Computed values

## Al2ZrGe (Pmma)
r2SCAN results
cell volume V: 141.5 Å³
number of atoms in the cell: 8
volume per atom: 17.69 Å³

## ZnPd2TiLa (I-4m2)
SevenNet-l3i5 (machine-learned potential) results
cell volume V: 202.1 Å³
number of atoms in the cell: 10
volume per atom: 20.21 Å³

## Ru3Ti2Ge (P-3m1)
r2SCAN results
cell volume V (Z = 1): 83.94 Å³

## BaBi4Ti4O15 (Cmc21)
r2SCAN+U results
cell volume V: 1255 Å³
number of atoms in the cell: 96
volume per atom: 13.07 Å³